Calculated properties

Within MACE-MPA-0 (machine-learned potential), SnTiPbSrSe₆ (F4̄3m) is found to have a unit cell volume of 1097 Å³ and a number of atoms in the cell of 40. Within PET-OMat-S (machine-learned potential), Pb3O4 (Pbam) is found to have a unit cell volume of 249.1 Å³ and a number of atoms in the cell of 14. spinel TiCrCuS₄ (Imma) was studied in DFT (PBEsol), where its cell volume equals 469.7 Å³ and its number of formula units Z equals 4. Within DFT (r2SCAN), YInTiO5 (P4/mmm) is found to have a unit cell volume of 233.1 Å³, a number of formula units Z of 2 and a volume per atom of 14.57 Å³. Within MACE-MPA-0 (machine-learned potential), PbMg2Se2Te (P3m1) is found to have a unit cell volume (Z = 1) of 154.1 Å³. Ga₂AuPt₃Mg₄ (C2) was studied in HISS, where its cell volume (20 atoms) equals 354.8 Å³ and its volume per atom equals 17.74 Å³. Within hybrid DFT (HSE06), V₂HfO₆ (C2/m) is found to have a unit cell volume of 245.5 Å³ and a number of atoms in the cell of 18. Within r2SCAN+U, Pu2Br3F2 (C2/m) is found to have a volume of the unit cell (14 atoms) of 370.2 Å³. Ga₂PAs (P3m1) was studied in DFT (PBEsol), where its conventional cell volume equals 85.33 Å³ and its number of formula units Z equals 1. Within DFT (r2SCAN), FeThSi (I4₁md) is found to have a unit cell volume (Z = 4) of 243.6 Å³ and a volume per atom of 20.30 Å³. Within DFT (PBEsol), Ca₃GeSe₄ (Pmmm) is found to have a unit-cell volume of 196.2 Å³, a number of atoms in the cell of 8 and a volume per atom of 24.53 Å³. B₅PAs₄ (R3m) was studied in SCAN, where its unit-cell volume (hexagonal axes) equals 396.5 Å³, its number of atoms in the cell equals 30 and its volume per atom equals 13.22 Å³.